rev-vdW-DF2 predicts that TiTe<sub>2</sub> (Pa-3, No. 205) has a net moment of 0.19 μB per formula unit.